According to SevenNet-l3i5 (machine-learned potential), triclinic Sr2Al7GaS14 (space group #1) has a unit cell volume of 595.8 Å³ and a number of formula units Z of 1. At the DFT-r2SCAN level, orthorhombic ordered In0.75Al0.25As0.25Sb0.75 (space group #38) shows a unit cell volume (16 atoms) of 511.7 Å³.